{"compound": "Y5Ni2Bi", "space_group": "I4/mcm", "method": "DFT (PBE)", "magnetic moment per formula unit [μB]": 0.00}